Computed values

| crystal | symmetry | system | theory | remark | surface energy [J/m2] |
|---|---|---|---|---|---|
| MgWRh₂(1 1 0) surface | P4/mmm | 4.0 Å film | MS-PBEl | doubtful: it includes the strain energy of another functional's geometry | 2.33 |
| Na₂Cd₃HfO₆(0 1 0) surface | Fddd | - | r²SCAN | - | 0.78 |
| BaAg2Al2 | P4/nmm | (100) surface, 6.9 Å film | PBEsol | - | 0.83 |
| NiFe₂O₄ (nickel ferrite) | I4̄2d | (1 1 0) surface | r²SCAN | - | 1.56 |
| ScNi₄Au(3 1 1) surface | F4̄3m | - | r²SCAN | - | 2.03 |
| CaTi₂O₅(1 0 0) surface | Pbam | terminated by 2 O, with Ca and TiO₂ beneath | r²SCAN | - | 1.10 |
| Zn₃WN₄(2 3 0) surface | Pmn2₁ | - | r²SCAN | - | 1.07 |
| NiV₂Te₂O₁₀(0 0 1) surface | P1̄ | O-terminated, with O and V beneath | r2SCAN+U | - | 0.55 |
| YRuRhSn(1 1 0) surface | F4̄3m | 9.2 Å film | HSE06 | doubtful: it includes the strain energy of another functional's geometry | 1.58 |
| MgHgZn2Te4 | P3m1 | (11-20) surface, 8.8 Å film | PET-OMat-S+D3(BJ) (machine-learned potential) | - | 0.34 |
| Pd2BiPo | P-6m2 | (11-22) surface, another cut | r2SCAN+rVV10 | - | 1.02 |
| Mn₄Ta₂O₉(101̄3) surface | P3̄c1 | - | r2SCAN+U | - | 1.01 |
| CuMnBiSe3 | P21/m | (010) surface, 3.9 Å film | MACE-MPA-0 (machine-learned potential) | not the ground state | 0.16 |
| MnOF(1 0 0) surface | C2/m | F-terminated, with Mn₂O₂ beneath | r2SCAN+U | - | 0.30 |
| Pb₂CdUO₈(2 1 0) surface | Pmmm | - | r²SCAN | perhaps lowered by a distortion | 0.82 |
| Y₄Mg₃Ir₂(0 0 1) surface | P2/m | - | LDA | - | 0.86 |
| Ru₂AlGe(2 1 0) surface | Fm3̄m | - | r²SCAN | - | 2.28 |
| LaScGa₂Al₂(101̄1) surface | P3̄m1 | terminated by half a plane of Sc, with Ga beneath | r²SCAN | - | 1.17 |
| Gd₃CuO₆(1 1̄ 0) surface | P1̄ | - | r²SCAN | - | 0.90 |
| TlCdAsSe₃(0 1 1) surface | Pmn2₁ | - | r2SCAN+rVV10 | may be polar | 0.40 |
| Be₄Te₃Se(2 1 0) surface | P4̄3m | - | r2SCAN+rVV10 | - | 0.92 |
| Ta₅Mn₄Rh(1 0 1) surface | P4/mmm | 11.8 Å film | r²SCAN | doubtful: the cells may be in different spin or electronic states, so their differences needn't come from the stated change | 2.61 |
| Mg3La2Pd2 | C2/m | (100) surface, 9.6 Å film | r2SCAN+SOC | doubtful: it includes the strain energy of another functional's geometry | 1.03 |
| Fe₂Co₄NiBe(1 0 1) surface | P4/mmm | - | r²SCAN | - | 2.71 |